Bi₃GaS₆ (Cmc2₁)
functional: r²SCAN+rVV10
upper-bound estimate of the polarization reversal barrier E_b: 222 meV/atom
polar double-well depth (upper bound): 222 meV/atom
upper limit of the intrinsic coercive field: 203 MV/cm
energy of the nonpolar reference structure relative to the polar phase: 222 meV/atom